First-principles data

At the r²SCAN level, GdU4N4S5 in I4/mmm shows a mean atomic volume of 17.9 Å³ per atom.
According to r²SCAN, PaON in F-43m has a ΔHf of -3.01 eV per atom.
According to r²SCAN, Ba2Pd6PtSb in C2/m has an elastic stiffness C46 of -7.5 GPa.
According to HSE, AgKS3U in Cmcm has a theoretical direct band gap of 2.38 eV.